tin silicide SnSi₃ in P3m1
functional: PET-MAD-S 1.6 (machine-learned potential)
cell volume: 94.26 Å³
number of formula units Z: 1

W₂Mo₃Se₂S₈ in P3m1
functional: r2SCAN+D4
cell volume (15 atoms): 280.4 Å³

Nb in Im-3m
functional: LDA
unit cell volume (2 atoms): 34.46 Å³

hexagonal cadmium(II) selenide
functional: PBE
unit-cell volume: 120.3 Å³
number of formula units Z: 2

KNa₅H₅F in C2/m
functional: r2SCAN+rVV10
unit-cell volume (24 atoms): 353.5 Å³

lanthanum indium telluride LaInTe₂ in R3m
functional: LDA
volume of the unit cell (hexagonal axes, 12 atoms): 419.9 Å³

Ca-Pd-Al compound CaPdAl₂ in Cmcm
functional: r²SCAN
volume of the conventional unit cell: 320.2 Å³
number of atoms in the cell: 16
volume per atom: 20.01 Å³

CsMgBr3 in Pm-3m
functional: r2SCAN+rVV10
unit-cell volume: 152.8 Å³
number of atoms in the cell: 5

Lu(ClO₄)₃·3H₂O in P1̄
functional: r2SCAN+rVV10
unit cell volume: 550.0 Å³
number of atoms in the cell: 50
volume per atom: 11.00 Å³

palladium scandium iodide PdSc₆I₁₀ in P1̄
functional: r2SCAN+rVV10
unit cell volume: 552.2 Å³
number of atoms in the cell: 17

Ga3AlN2Sb2 in Cm
functional: PET-OMAD-S (machine-learned potential)
unit cell volume: 317.3 Å³
number of formula units Z: 2

chromium metal in Im3̄m
functional: PBE
remark: doubtful
conventional cell volume (2 atoms): 23.05 Å³

bismuth nickel oxide Bi₂NiO₆ in P4₂/mnm
functional: r2SCANh
cell volume V: 223.0 Å³
number of atoms in the cell: 18

Mg2Zn3SSe4 in R3m
functional: MACE-MPA-0 (machine-learned potential)
volume of the unit cell (hexagonal axes, 30 atoms): 731.0 Å³

PrPd2Al in Pnma
functional: r²SCAN
volume of the conventional unit cell (Z = 4): 313.6 Å³
volume per atom: 19.60 Å³

La-Ag-Ga compound LaAg₂Ga₂ in I4/mmm
functional: LDA
unit cell volume: 197.7 Å³
number of atoms in the cell: 10

Ba₄PbSeI₂ in P2/m
functional: PET-OMat-S+D3(BJ) (machine-learned potential)
unit cell volume: 344.0 Å³
number of formula units Z: 1
volume per atom: 43.00 Å³

Ba2PtAuAs2 in P-6m2
functional: SevenNet-0 (machine-learned potential)
conventional cell volume: 164.7 Å³
number of atoms in the cell: 6

LiNbO3-type magnesium metastannate
functional: PBE
remark: doubtful: the cell isn't fully relaxed
cell volume (hexagonal axes): 354.0 Å³
number of formula units Z: 6

GaB₂N₂P in P3m1
functional: PBEsol
cell volume (Z = 1): 58.06 Å³

Ta-W-Mo compound Ta₃WMo₂ in Amm2
functional: EAM (force field)
volume of the unit cell (Z = 2): 200.7 Å³

TiIrRhPb in I-4m2
functional: HSE06
unit cell volume: 128.3 Å³
number of atoms in the cell: 8

zirconium titanium nitride ZrTi₂N₄ in P4₁22
functional: r²SCAN
volume of the conventional unit cell: 329.8 Å³
number of formula units Z: 4
volume per atom: 11.78 Å³

Al₈C₄SO₃ in R3m
functional: PBEsol
remark: doubtful
cell volume V (hexagonal axes, 48 atoms): 624.5 Å³

Mn-Al compound Mn₃Al₄ in I4/mmm
functional: r²SCAN
unit cell volume: 201.2 Å³
number of formula units Z: 2
volume per atom: 14.37 Å³

bismuth tribromide in C2/m
functional: PET-MAD-S 1.6+D3(BJ) (machine-learned potential)
unit cell volume: 563.6 Å³
number of atoms in the cell: 16
volume per atom: 35.22 Å³

Sr-Bi compound Sr₂Bi₃ in Immm
functional: r²SCAN
cell volume (Z = 2): 357.3 Å³

Hf8NiAg3 in P4/mmm
functional: r²SCAN
volume of the unit cell (12 atoms): 235.9 Å³

Pt-Cu-Ga-Zn compound PtCuGaZn in F4̄3m
functional: r²SCAN
cell volume (Z = 4): 219.7 Å³

Li2ClF in P4/mmm
functional: AM05
cell volume V (4 atoms): 52.71 Å³

SrMgOTe in P6₃mc
functional: vdW-DF2
volume of the unit cell: 210.8 Å³
number of atoms in the cell: 8

C3Te2 in Cmce
functional: r2SCAN+D3(BJ)
conventional cell volume (20 atoms): 517.1 Å³
volume per atom: 25.86 Å³